DFT results

AlB2-type HfB2, -1% [1-100] uniaxial strain
functional: SOGGA
minimum optical phonon frequency ω_min at the Γ point (imaginary modes negative): 457.0 cm⁻¹